First-principles data

## SrBi2O6 (space group P-31m, no. 162)
the Bethe-Salpeter equation for an X-ray absorption spectrum (on r2SCAN's bands) results
X-ray absorption cross section at the first maximum of the oxygen K edge from the Bethe–Salpeter equation: 2.59 Mb

## (OF2)(SF6) (space group P1, no. 1)
the Bethe-Salpeter equation for an X-ray absorption spectrum (on r2SCAN's bands) results
X-ray absorption cross section at the first maximum of the oxygen K edge from the Bethe–Salpeter equation: 10.4 Mb